Computed values

crystal & space group & theory & result \\
\hline
Br6 Dy1 K1 Pb1 & P-31c, trigonal & r²SCAN+rVV10 & electron density-of-states effective mass 3.2 mₑ; effective density of states for electrons at T = 300 K 1.4e+20 cm^-3; splitting between the lowest and second-lowest conduction bands 0.00 eV; m$_{h}$ 5.9 mₑ; hole density-of-states effective mass 11 mₑ; effective density of states in the valence band at 300 K 8.7e+20 cm^-3 \\
Br1 Cl6 Re1 & C2/c, monoclinic & r²SCAN+rVV10 & electron density-of-states effective mass 7.5 mₑ; effective density of states for electrons at T = 300 K 5.2e+20 cm^-3; CB1–CB2 separation within the CBM spin channel 0.01 eV; m$_{h}$ 7.8 mₑ; hole density-of-states effective mass 6.5 mₑ; effective density of states in the valence band at 300 K 4.1e+20 cm^-3 \\
Mg1 Pt2 Sb2 Ti1 & I-42d, tetragonal & r2SCAN & electron density-of-states effective mass 2.8 mₑ; effective density of states for electrons at T = 300 K 1.2e+20 cm^-3; splitting between the lowest and second-lowest conduction bands 0.00 eV; m$_{h}$ 0.80 mₑ; hole density-of-states effective mass 1.0 mₑ; effective density of states in the valence band at 300 K 2.6e+19 cm^-3 \\
Na3Sc2SbS6 & C2/m & r2SCAN & electron density-of-states effective mass 2.1 mₑ; effective density of states for electrons at T = 300 K 7.9e+19 cm^-3; splitting between the lowest and second-lowest conduction bands 0.04 eV; m$_{h}$ 1.4 mₑ; hole density-of-states effective mass 4.6 mₑ; effective density of states in the valence band at 300 K 2.5e+20 cm^-3 \\
Ba1 Cl8 Ir1 Li2 & P-1, triclinic & r²SCAN+rVV10 & electron density-of-states effective mass 6.0 mₑ; effective density of states for electrons at T = 300 K 3.7e+20 cm^-3; CB1–CB2 separation within the CBM spin channel 1.90 eV; m$_{h}$ 7.3 mₑ; hole density-of-states effective mass 10 mₑ; effective density of states in the valence band at 300 K 7.9e+20 cm^-3 \\
F7 Hf1 Tm1 & P2$_{1}$, monoclinic & r2SCAN & electron density-of-states effective mass 3.1 mₑ; effective density of states for electrons at T = 300 K 1.4e+20 cm^-3; splitting between the lowest and second-lowest conduction bands 0.03 eV \\
Ba1 Cu2 Eu1 F2 S2 & P4mm, tetragonal & r2SCAN & electron density-of-states effective mass 0.77 mₑ; effective density of states for electrons at T = 300 K 1.7e+19 cm^-3; CB1–CB2 separation within the CBM spin channel 0.02 eV; energy offset to the CBM of the other spin channel 0.02 eV; hole density-of-states effective mass 25 mₑ; effective density of states in the valence band at 300 K 3.1e+21 cm^-3 \\
S1 Zr1 & I4$_{1}$md, tetragonal & r2SCAN & electron density-of-states effective mass 1.6 mₑ; effective density of states for electrons at T = 300 K 4.9e+19 cm^-3; splitting between the lowest and second-lowest conduction bands 0.34 eV; m$_{h}$ 0.16 mₑ; hole density-of-states effective mass 0.41 mₑ; effective density of states in the valence band at 300 K 6.5e+18 cm^-3 \\
KCuPd2F8 & P-1 & r2SCAN & electron density-of-states effective mass 9.1 mₑ; effective density of states for electrons at T = 300 K 6.9e+20 cm^-3; CB1–CB2 separation within the CBM spin channel 0.52 eV; m$_{h}$ 3.7 mₑ; hole density-of-states effective mass 8.3 mₑ; effective density of states in the valence band at 300 K 6e+20 cm^-3 \\
TlV(SeO4)2 & C2/m & r2SCAN & electron density-of-states effective mass 5.4 mₑ; effective density of states for electrons at T = 300 K 3.1e+20 cm^-3; CB1–CB2 separation within the CBM spin channel 1.00 eV; m$_{h}$ 16 mₑ; hole density-of-states effective mass 12 mₑ; effective density of states in the valence band at 300 K 1e+21 cm^-3 \\
La2 O2 Pt1 & I4/mmm, tetragonal & r2SCAN & electron density-of-states effective mass 1.8 mₑ; effective density of states for electrons at T = 300 K 6.1e+19 cm^-3; splitting between the lowest and second-lowest conduction bands 0.00 eV; m$_{h}$ 0.52 mₑ; hole density-of-states effective mass 1.8 mₑ; effective density of states in the valence band at 300 K 5.9e+19 cm^-3 \\
C$_{40}$H$_{32}$N$_{2}$O$_{2}$ & C2, monoclinic & r²SCAN+rVV10 & electron density-of-states effective mass 5.7 mₑ; effective density of states for electrons at T = 300 K 3.4e+20 cm^-3; splitting between the lowest and second-lowest conduction bands 0.37 eV; hole density-of-states effective mass 17 mₑ; effective density of states in the valence band at 300 K 1.7e+21 cm^-3; VB1–VB2 splitting 0.06 eV \\
Be1 Br4 Li2 & I-42m, tetragonal & r²SCAN+rVV10 & electron density-of-states effective mass 0.39 mₑ; effective density of states for electrons at T = 300 K 6e+18 cm^-3; splitting between the lowest and second-lowest conduction bands 0.53 eV; m$_{h}$ 1.6 mₑ; hole density-of-states effective mass 1.5 mₑ; effective density of states in the valence band at 300 K 4.5e+19 cm^-3 \\
Cu1 O7 Sr1 V2 & Pnma, orthorhombic & r2SCAN & electron density-of-states effective mass 5.2 mₑ; effective density of states for electrons at T = 300 K 2.9e+20 cm^-3; CB1–CB2 separation within the CBM spin channel 0.00 eV; energy offset to the CBM of the other spin channel 1.16 eV; m$_{h}$ 26 mₑ; hole density-of-states effective mass 16 mₑ \\
C14H28Li4O20 & P-1 & r²SCAN+rVV10 & electron density-of-states effective mass 14 mₑ; effective density of states for electrons at T = 300 K 1.3e+21 cm^-3; splitting between the lowest and second-lowest conduction bands 1.00 eV; m$_{h}$ 12 mₑ; hole density-of-states effective mass 7.4 mₑ; effective density of states in the valence band at 300 K 5.1e+20 cm^-3 \\
Ac2 Mg1 Mn1 O6 & Fm-3m, cubic & r²SCAN+U & electron density-of-states effective mass 1.3 mₑ; effective density of states for electrons at T = 300 K 3.6e+19 cm^-3; CB1–CB2 separation within the CBM spin channel 0.41 eV; m$_{h}$ 3.2 mₑ; hole density-of-states effective mass 8.5 mₑ; effective density of states in the valence band at 300 K 6.3e+20 cm^-3 \\
Mo1 O4 Sr2 & Pbca, orthorhombic & r²SCAN+U & electron density-of-states effective mass 3.4 mₑ; effective density of states for electrons at T = 300 K 1.6e+20 cm^-3; CB1–CB2 separation within the CBM spin channel 0.10 eV; m$_{h}$ 1.7 mₑ; hole density-of-states effective mass 3.9 mₑ; effective density of states in the valence band at 300 K 2e+20 cm^-3 \\
Au1 Cs1 Te1 & Pmma, orthorhombic & r²SCAN+rVV10 & electron density-of-states effective mass 0.46 mₑ; effective density of states for electrons at T = 300 K 7.9e+18 cm^-3; splitting between the lowest and second-lowest conduction bands 0.56 eV; m$_{h}$ 0.76 mₑ; hole density-of-states effective mass 0.73 mₑ; effective density of states in the valence band at 300 K 1.6e+19 cm^-3 \\
Ag1 Cl6 K4 & P4/mnc, tetragonal & r²SCAN+rVV10 & electron density-of-states effective mass 5.6 mₑ; effective density of states for electrons at T = 300 K 3.3e+20 cm^-3; CB1–CB2 separation within the CBM spin channel 4.43 eV; m$_{h}$ 2.4 mₑ; hole density-of-states effective mass 6.4 mₑ; effective density of states in the valence band at 300 K 4e+20 cm^-3 \\
Br7 Cd2 Rb2 Tl1 & I4/mmm, tetragonal & r²SCAN+rVV10 & electron density-of-states effective mass 0.47 mₑ; effective density of states for electrons at T = 300 K 8e+18 cm^-3; splitting between the lowest and second-lowest conduction bands 1.35 eV; m$_{h}$ 3.1 mₑ; hole density-of-states effective mass 8.6 mₑ; effective density of states in the valence band at 300 K 6.3e+20 cm^-3 \\
Ag1 Br6 Na1 Pu1 & P-31c, trigonal & r²SCAN+rVV10 & electron density-of-states effective mass 6.3 mₑ; effective density of states for electrons at T = 300 K 4e+20 cm^-3; CB1–CB2 separation within the CBM spin channel 0.00 eV; energy offset to the CBM of the other spin channel 1.30 eV; m$_{h}$ 3.2 mₑ; hole density-of-states effective mass 3.8 mₑ \\
SrZnOSe & Pnma & r2SCAN & electron density-of-states effective mass 0.25 mₑ; effective density of states for electrons at T = 300 K 3.1e+18 cm^-3; splitting between the lowest and second-lowest conduction bands 1.00 eV; m$_{h}$ 0.66 mₑ; hole density-of-states effective mass 0.99 mₑ; effective density of states in the valence band at 300 K 2.5e+19 cm^-3 \\
NiPd2O2(SeO4) & C2/c & r²SCAN+U & electron density-of-states effective mass 4.3 mₑ; effective density of states for electrons at T = 300 K 2.2e+20 cm^-3; CB1–CB2 separation within the CBM spin channel 0.28 eV; m$_{h}$ 1.8 mₑ; hole density-of-states effective mass 3.9 mₑ; effective density of states in the valence band at 300 K 1.9e+20 cm^-3 \\
Ba2ZrS4 & I4/mmm & r²SCAN+rVV10 & electron density-of-states effective mass 0.95 mₑ; effective density of states for electrons at T = 300 K 2.3e+19 cm^-3; splitting between the lowest and second-lowest conduction bands 0.92 eV; m$_{h}$ 1.0 mₑ; hole density-of-states effective mass 2.2 mₑ; effective density of states in the valence band at 300 K 7.9e+19 cm^-3 \\